Computed values

monoclinic HfZrTiNi3PdAs4 (Pm, monoclinic), electrons in the conduction band / HSE06 with spin–orbit coupling / (S²σ/τ)_max at T = 300 K: 6.9 ×10¹⁰ W/(m K² s) / (S²σ/τ)_max at T = 600 K: 16 ×10¹⁰ W/(m K² s) / (S²σ/τ)_max at T = 900 K: 16 ×10¹⁰ W/(m K² s)
tetragonal CuHg2AlSe4 (I-4, tetragonal), self-localized hole / r2SCAN+rVV10 (remark: no self-trapped carrier was found) / stabilisation energy of the self-trapped state: 0.00 eV
Al2B6N5P3 (P3m1) / LDA (remark: doubtful: the gap is so narrow that the bands may be inverted) / hole conductivity effective mass (directional harmonic mean): 0.385 mₑ
AgMoO2(AsO4) (P212121) / r2SCAN shifted to the HSE06 gap / refractive index n_a at 589 nm: 2.08 / index of refraction for b-polarized light (589 nm): 2.10 / refractive index along the c axis at 589 nm: 2.30
InAs/In0.625Al0.375As0.5Sb0.5 heterostructure grown on GaSb(001) / HSE06 with spin–orbit coupling / conduction band offset of In0.625Al0.375As0.5Sb0.5 with respect to InAs: 0.745 eV / valence band offset of InAs with respect to In0.625Al0.375As0.5Sb0.5: -0.224 eV / theoretical bandgap of InAs: 0.263 eV / theoretical bandgap of In0.625Al0.375As0.5Sb0.5: 0.784 eV
orthorhombic Ga2VO4 (Imma, orthorhombic) / r2SCAN+U / root-mean-square displacement of Ga along one axis at 298 K: 0.061 Å / root-mean-square displacement of V along one axis at 298 K: 0.060 Å / root-mean-square displacement of O along one axis at 298 K: 0.068 Å
orthorhombic Ca2CoO3 (Immm, orthorhombic) / CHGNet 0.3.0 (machine-learned potential) / lowest optical phonon frequency at Γ (imaginary shown as negative): 75.19 cm^-1
rhombohedral FrIrCl6 (R-3m, rhombohedral) / HSE / theoretical E_g (direct): 0.94 eV
monoclinic HfSn2Se5Te (Cm, monoclinic) / rVV10 / lowest optical phonon frequency at Γ (imaginary shown as negative): 31.02 cm^-1
YCo3B2 (P6/mmm) / r²SCAN / 400–700 nm absorption cross section per volume of a sphere in water in the small-particle limit: 16 μm²/μm³ / 700–1350 nm absorption cross section per volume of a sphere in water in the small-particle limit: 4.7 μm²/μm³
tetragonal gallium(III) nitride (P4_2/mnm, tetragonal), at 300 K / r²SCAN / frequency ω at which the normalized cumulative κ_L reaches 50%: 82 cm^-1 / frequency ω at which the normalized cumulative κ_L reaches 90%: 197 cm^-1
monoclinic InGa2N3 (Cc, monoclinic) / r²SCAN / peak electromechanical coupling k² of the shear thickness mode: 1.9 % / largest thin-film piezoelectric coefficient e_31,f: 0.53 C/m² / largest piezoelectric energy harvesting (PEH) figure of merit: 2.8 GPa
tetragonal ScMgPd (I4mm, tetragonal) / r²SCAN / plasma frequency: 3.68 eV / RMS Fermi velocity: 5.36 ×10⁵ m/s / product of electrical resistivity ρ and carrier mean free path λ: 20.7 ×10⁻¹⁶ Ω m² / lowest plasma frequency ω_p: 2.16 eV / maximum Drude plasma frequency: 4.24 eV / figure of merit ρλ along the optimal transport axis: 16.0 ×10⁻¹⁶ Ω m²
SrPd4Sn6 (I-42m) / r²SCAN / mean interband ε″ (800–2500 nm): 45
rhombohedral FeCo6 (R-3m, rhombohedral) / r²SCAN / 400–700 nm absorption cross section per volume of a sphere in water in the small-particle limit: 16 μm²/μm³ / 700–1350 nm absorption cross section per volume of a sphere in water in the small-particle limit: 4.6 μm²/μm³
monoclinic CaPb2O2Br2 (C2/m, monoclinic) / r2SCAN+rVV10 / electron mass 2° off the a-axis: 0.31 mₑ / electron mass parallel to the b-axis: 0.49 mₑ / electron mass 2° off the ab-plane normal: 0.85 mₑ